Calculated properties

Sc4Ir3In (P4/mmm); DFT-r2SCAN; zz component of the Sc electric-field-gradient tensor in its principal axis system 1.10 ×10²¹ V/m²; quadrupole asymmetry parameter for scandium 0.76; modulus of the scandium nuclear quadrupole coupling e²Qq/h 5.84 MHz; Sc NQR frequency ν_NQR (highest line) 1.17 MHz; zz component of the In electric-field-gradient tensor in its principal axis system 1.84 ×10²¹ V/m²; quadrupole asymmetry parameter for indium 0.00
AlGaCa (P4/nmm, No. 129); DFT-r2SCAN; zz component of the Ca electric-field-gradient tensor in its principal axis system 0.20 ×10²¹ V/m²; quadrupole asymmetry parameter for calcium 0.00; modulus of the calcium nuclear quadrupole coupling e²Qq/h 0.196 MHz; Ca NQR frequency ν_NQR (highest line) 0.042 MHz; zz component of the Ga electric-field-gradient tensor in its principal axis system -0.21 ×10²¹ V/m²; quadrupole asymmetry parameter for gallium 0.00
SrTeSe₃ (Pnma, No. 62); r2SCAN+rVV10; zz component of the Sr electric-field-gradient tensor in its principal axis system -3.30 ×10²¹ V/m²; quadrupole asymmetry parameter for strontium 0.25; modulus of the strontium nuclear quadrupole coupling e²Qq/h 24.3 MHz; Sr NQR frequency ν_NQR (highest line) 4.04 MHz; zz component of the Te electric-field-gradient tensor in its principal axis system -27.3 ×10²¹ V/m²; quadrupole asymmetry parameter for tellurium 0.09
AlGa₂Ti₂ (P4/m, No. 83); DFT-r2SCAN; zz component of the Ti electric-field-gradient tensor in its principal axis system 2.57 ×10²¹ V/m²; quadrupole asymmetry parameter for titanium 0.71; modulus of the titanium nuclear quadrupole coupling e²Qq/h 15.3 MHz; Ti NQR frequency ν_NQR (highest line) 3.11 MHz; zz component of the Ga electric-field-gradient tensor in its principal axis system -7.20 ×10²¹ V/m²; quadrupole asymmetry parameter for gallium 0.77
Sn₂InY₅ (I4/mcm, No. 140); DFT-r2SCAN; zz component of the In electric-field-gradient tensor in its principal axis system -0.79 ×10²¹ V/m²; quadrupole asymmetry parameter for indium 0.00; modulus of the indium nuclear quadrupole coupling e²Qq/h 14.8 MHz; In NQR frequency ν_NQR (highest line) 2.47 MHz; zz component of the Sn electric-field-gradient tensor in its principal axis system 9.43 ×10²¹ V/m²; quadrupole asymmetry parameter for tin 0.69
AuPdBa₄ (P4/mmm, No. 123); DFT-r2SCAN; zz component of the Ba electric-field-gradient tensor in its principal axis system -0.11 ×10²¹ V/m²; zz component of the Pd electric-field-gradient tensor in its principal axis system -0.86 ×10²¹ V/m²; quadrupole asymmetry parameter for palladium 0.00
BiYLaO₂ (I4mm, No. 107); DFT-r2SCAN; zz component of the La electric-field-gradient tensor in its principal axis system 1.09 ×10²¹ V/m²; quadrupole asymmetry parameter for lanthanum 0.00; modulus of the lanthanum nuclear quadrupole coupling e²Qq/h 5.45 MHz; La NQR frequency ν_NQR (highest line) 1.17 MHz; zz component of the Y electric-field-gradient tensor in its principal axis system 7.17 ×10²¹ V/m²; quadrupole asymmetry parameter for yttrium 0.00
CrSc₂C₃ (Pbam, No. 55); DFT-r2SCAN; zz component of the Cr electric-field-gradient tensor in its principal axis system -4.33 ×10²¹ V/m²; quadrupole asymmetry parameter for chromium 0.90; modulus of the chromium nuclear quadrupole coupling e²Qq/h 15.7 MHz; Cr NQR frequency ν_NQR (highest line) 8.84 MHz
Ga2SbSe4 (P4/nnc); r2SCAN+rVV10; zz component of the Sb electric-field-gradient tensor in its principal axis system -32.8 ×10²¹ V/m²; quadrupole asymmetry parameter for antimony 0.00; modulus of the antimony nuclear quadrupole coupling e²Qq/h 430 MHz; Sb NQR frequency ν_NQR (highest line) 129 MHz; zz component of the Se electric-field-gradient tensor in its principal axis system -11.5 ×10²¹ V/m²; quadrupole asymmetry parameter for selenium 0.38
NpY₂O₆ (P4₂/mnm, No. 136); r2SCAN+U; zz component of the Y electric-field-gradient tensor in its principal axis system 6.76 ×10²¹ V/m²; quadrupole asymmetry parameter for yttrium 0.42
VTi₂Hf (P4/mmm, No. 123); DFT-r2SCAN; zz component of the Hf electric-field-gradient tensor in its principal axis system -8.25 ×10²¹ V/m²; quadrupole asymmetry parameter for hafnium 0.00; modulus of the hafnium nuclear quadrupole coupling e²Qq/h 672 MHz; Hf NQR frequency ν_NQR (highest line) 144 MHz; zz component of the Ti electric-field-gradient tensor in its principal axis system 1.00 ×10²¹ V/m²; quadrupole asymmetry parameter for titanium 0.00
RuLaSr₂O₆ (C2/m, No. 12); DFT-r2SCAN; zz component of the Sr electric-field-gradient tensor in its principal axis system -4.52 ×10²¹ V/m²; quadrupole asymmetry parameter for strontium 0.84; modulus of the strontium nuclear quadrupole coupling e²Qq/h 33.3 MHz; Sr NQR frequency ν_NQR (highest line) 5.22 MHz; zz component of the La electric-field-gradient tensor in its principal axis system -9.32 ×10²¹ V/m²; quadrupole asymmetry parameter for lanthanum 0.09
Co₁₇Y₂C (C2/m, No. 12); DFT-r2SCAN; zz component of the Y electric-field-gradient tensor in its principal axis system -7.32 ×10²¹ V/m²; quadrupole asymmetry parameter for yttrium 0.68; zz component of the C electric-field-gradient tensor in its principal axis system 0.22 ×10²¹ V/m²; quadrupole asymmetry parameter for carbon 0.85
YCu2As2O4Se2 (C2/m); DFT-r2SCAN; zz component of the As electric-field-gradient tensor in its principal axis system -28.6 ×10²¹ V/m²; quadrupole asymmetry parameter for arsenic 0.72; modulus of the arsenic nuclear quadrupole coupling e²Qq/h 215 MHz; As NQR frequency ν_NQR (highest line) 116 MHz; zz component of the O electric-field-gradient tensor in its principal axis system 8.14 ×10²¹ V/m²; quadrupole asymmetry parameter for oxygen 0.53
InYS₃ (Ama2, No. 40); r2SCAN+rVV10; zz component of the Y electric-field-gradient tensor in its principal axis system -1.23 ×10²¹ V/m²; quadrupole asymmetry parameter for yttrium 0.48; zz component of the In electric-field-gradient tensor in its principal axis system 10.4 ×10²¹ V/m²; quadrupole asymmetry parameter for indium 0.30; modulus of the indium nuclear quadrupole coupling e²Qq/h 195 MHz; In NQR frequency ν_NQR (highest line) 32.3 MHz
Al₂Co₂Y (I4/mmm, No. 139); DFT-r2SCAN; zz component of the Y electric-field-gradient tensor in its principal axis system 0.95 ×10²¹ V/m²; quadrupole asymmetry parameter for yttrium 0.04
SrY2Ru (P4/mmm); DFT-r2SCAN; zz component of the Ru electric-field-gradient tensor in its principal axis system 3.64 ×10²¹ V/m²; quadrupole asymmetry parameter for ruthenium 0.00; modulus of the ruthenium nuclear quadrupole coupling e²Qq/h 40.5 MHz; Ru NQR frequency ν_NQR (highest line) 12.2 MHz
Ta₂GdKO₇ (P4/mmm, No. 123); DFT-r2SCAN; zz component of the K electric-field-gradient tensor in its principal axis system 0.99 ×10²¹ V/m²; quadrupole asymmetry parameter for potassium 0.00; modulus of the potassium nuclear quadrupole coupling e²Qq/h 1.44 MHz; K NQR frequency ν_NQR (highest line) 0.722 MHz; zz component of the Gd electric-field-gradient tensor in its principal axis system 4.59 ×10²¹ V/m²; quadrupole asymmetry parameter for gadolinium 0.00
AuRhV₂ (P4/mmm, No. 123); DFT-r2SCAN; zz component of the V electric-field-gradient tensor in its principal axis system 1.97 ×10²¹ V/m²; quadrupole asymmetry parameter for vanadium 0.11; modulus of the vanadium nuclear quadrupole coupling e²Qq/h 2.48 MHz; V NQR frequency ν_NQR (highest line) 0.531 MHz; quadrupole asymmetry parameter for rhodium 0.00
La₃SeS₃ (R3̄, No. 148); r2SCAN+rVV10; zz component of the La electric-field-gradient tensor in its principal axis system 2.52 ×10²¹ V/m²; quadrupole asymmetry parameter for lanthanum 0.89; modulus of the lanthanum nuclear quadrupole coupling e²Qq/h 12.6 MHz; La NQR frequency ν_NQR (highest line) 2.47 MHz; zz component of the Se electric-field-gradient tensor in its principal axis system 0.05 ×10²¹ V/m²; quadrupole asymmetry parameter for selenium 0.00
MoScO₂ (C2/c, No. 15); r2SCAN+U; zz component of the Sc electric-field-gradient tensor in its principal axis system 3.60 ×10²¹ V/m²; quadrupole asymmetry parameter for scandium 0.17; modulus of the scandium nuclear quadrupole coupling e²Qq/h 19.1 MHz; Sc NQR frequency ν_NQR (highest line) 4.09 MHz; zz component of the Mo electric-field-gradient tensor in its principal axis system -17.4 ×10²¹ V/m²; quadrupole asymmetry parameter for molybdenum 0.08
Rh₅GeSi₂ (Pbam, No. 55); DFT-r2SCAN; zz component of the Ge electric-field-gradient tensor in its principal axis system 7.93 ×10²¹ V/m²; quadrupole asymmetry parameter for germanium 0.31; modulus of the germanium nuclear quadrupole coupling e²Qq/h 37.6 MHz; Ge NQR frequency ν_NQR (highest line) 6.22 MHz; zz component of the Si electric-field-gradient tensor in its principal axis system 4.37 ×10²¹ V/m²; quadrupole asymmetry parameter for silicon 0.19
SrSn2 (P63mc); DFT-r2SCAN; zz component of the Sr electric-field-gradient tensor in its principal axis system -0.04 ×10²¹ V/m²
K2Li(NH2)3 (P42/m); DFT-r2SCAN; zz component of the Li electric-field-gradient tensor in its principal axis system 0.13 ×10²¹ V/m²; quadrupole asymmetry parameter for lithium 0.84; modulus of the lithium nuclear quadrupole coupling e²Qq/h 0.126 MHz; Li NQR frequency ν_NQR (highest line) 0.070 MHz
IrCaK₃O₆ (R3̄c, No. 167); DFT-r2SCAN; zz component of the K electric-field-gradient tensor in its principal axis system -1.93 ×10²¹ V/m²; quadrupole asymmetry parameter for potassium 0.96; modulus of the potassium nuclear quadrupole coupling e²Qq/h 2.81 MHz; K NQR frequency ν_NQR (highest line) 1.61 MHz; zz component of the Ca electric-field-gradient tensor in its principal axis system -5.32 ×10²¹ V/m²; quadrupole asymmetry parameter for calcium 0.00